| compound | space group | method | result |
|---|---|---|---|
| tantalum zirconium carbide TaZrC$_{2}$ | P-6 | SOGGA | formation energy 0.01 eV/atom |
| intermetallic Zr$_{2}$MnAu | P4/mmm | DFT (r2SCAN) | free-carrier plasma frequency 4.88 eV; √⟨v_F²⟩ 5.33 ×10⁵ m/s; ρλ 11.7 ×10⁻¹⁶ Ω m²; plasma frequency along the direction where it is lowest 4.80 eV; maximum plasma frequency 4.92 eV; resistivity–mean free path product along the best axis 11.1 ×10⁻¹⁶ Ω m² |
| Au2Sn3 | P63/mmc | DFT (r2SCAN) | bulk modulus 79 GPa |
| RbYHgTe3 | Cmcm | r2SCAN+rVV10 | mean Rb Bader volume 29.0 Å3; mean Y Bader volume 16.5 Å3; mean Hg Bader volume 26.5 Å3; mean Te Bader volume 45.7 Å3 |